Computed values

| Formula | Space group | Method | Remark | Result |
|---|---|---|---|---|
| cubic ScZrCu<sub>2</sub> | #225 | r2SCAN | - | unit cell volume 273.9 Å³; number of atoms in the cell 16; volume per atom 17.12 Å³ |
| Mo6NiRh | Pm-3 | LDA | - | unit cell volume (Z = 1) 113.9 Å³; volume per atom 14.24 Å³ |
| trigonal BiGeTe<sub>4</sub> | #164 | r2SCAN | - | unit cell volume (Z = 2) 393.8 Å³ |
| rhombohedral PZO | #148 | optB88-vdW | doubtful: it relaxed to a cell whose proportions differ from the given one's by over 8% | unit cell volume (hexagonal axes) 480.4 Å³; number of atoms in the cell 30; volume per atom 16.01 Å³ |
| orthorhombic CaEu<sub>4</sub>F<sub>10</sub> | #71 | r2SCAN | - | unit cell volume (30 atoms) 471.9 Å³ |
| Na2ScH5 | P4/mmm | r2SCAN0 | - | unit cell volume (Z = 1) 127.3 Å³ |
| tetragonal YRu<sub>2</sub>GeP | #107 | PBEsol | - | unit cell volume (10 atoms) 162.5 Å³; volume per atom 16.25 Å³ |
| NbAu6Zn | P4/mmm | SevenNet-l3i5 (machine-learned potential) | - | unit cell volume (Z = 1) 144.0 Å³ |